Simulation summary

r2SCAN gives Tl3Mg2F7 (I4/mmm) an average Bader volume of Tl of 26.1 Å³, an average Bader volume of Mg of 4.5 Å³ and an average Bader volume of F of 13.6 Å³.